Compound  Space group  Method  Result  lab value
hcp Hf  -  PET-OMAD-S (machine-learned potential)  lowest optical phonon frequency at Γ (imaginary shown as negative) 76.24 cm-1; coefficient of linear expansion at 300 K averaged over the three principal axes 7.683 ppm/°C; Grüneisen parameter at 300 K 1.167; constant-pressure heat capacity at 300 K 24.69 J/(mol K); entropy at 298.15 K 45.84 J/(mol K)  linear thermal expansion coefficient 5.9 10⁻⁶/K (α (hcp), 273 to 873 K, isotropic average), Grüneisen parameter 0.98, heat capacity 26.2 J/(mol K) (hcp, 298 K), standard entropy 10.41 cal/(mol K) (hexagonal, 298 K)
Sb1 Te1 Th1 Y1  P4/mmm  r²SCAN, harmonic, at constant volume  r²SCAN-calculated harmonic lattice heat capacity Cv at 298 K 97.2 J/(mol K)  -
B1 Ca1 Ge1 H1  P3m1  PET-OMAD-S (machine-learned potential)  lowest optical phonon frequency at Γ (imaginary shown as negative) 204.7 cm-1; coefficient of linear expansion at 300 K averaged over the three principal axes 6.889 ppm/°C; CTE perpendicular to c at 300 K 21.34 ppm/°C; CTE ∥ c at 300 K -22.01 ppm/°C; Grüneisen parameter at 300 K 0.775; constant-pressure heat capacity at 300 K 64.52 J/(mol K)  -
As1 Bi1 Ca4 I2  R-3m  a learned potential, harmonic, at constant volume, on a structure that the potential relaxed and DFT didn't  harmonic heat capacity at 298 K by a learned potential 192.8 J/(mol K)  -